First-principles data

With r2SCAN+rVV10, we obtain for Rb2Sc2Bi2S (I4/mmm) a resistivity times mean free path along worst axis of 129 ×10⁻¹⁶ Ω m².